Calculated properties

K2CdNp3O12 (space group C2/m); DFT (r2SCAN); closest Np–O contact distance: 1.87 Å; closest Cd–O contact distance: 2.25 Å; closest K–O contact distance: 2.85 Å
ordered LaTe0.2S0.8 (space group Immm); r²SCAN+rVV10; band center ε_5p − E_F of occupied Te states: -4.06 eV; 3p orbital population per S atom (occupied states): 4.5; band center ε_3p − E_F of occupied S states: -4.60 eV
zeta′-Au5Sn (10-10) surface, slab thickness = 4.4 Å; DFT (r2SCAN); vacuum work function: 4.84 eV
Sr7CaPt2O12 (space group R32); DFT (r2SCAN); max. thickness-shear k²: 0.0 %; maximum effective transverse piezoelectric coefficient e_31,f: 0.04 C/m²; highest figure of merit for piezoelectric energy harvesting: 0.01 GPa
Zr2CrNiIr2Al2 (space group P-4m2); DFT (r2SCAN); 4d orbital population per Zr atom (occupied states): 3.2; band center ε_4d − E_F of occupied Zr states: -3.16 eV; 3d orbital population per Cr atom (occupied states): 5.0; band center ε_3d − E_F of occupied Cr states: -2.47 eV; 3d orbital population per Ni atom (occupied states): 8.8; band center ε_3d − E_F of occupied Ni states: -2.46 eV
rock-salt CsH (space group Fm-3m); optB86b-vdW; C33: 28.5 GPa; C44: 5.0 GPa; C66: 5.0 GPa
monoclinic HfO2(11-1) contacted by monoclinic NbSb2(001); r²SCAN+rVV10 with HSE06 band edges (remark: this method failed a lab check: a barrier's change between two metals on one substrate); barrier height Φ_Bn: 1.52 eV; barrier height Φ_Bp: 4.15 eV
In2AlPSb2 (space group Cm), at 1 GPa; r²SCAN0; computed E_g: 1.93 eV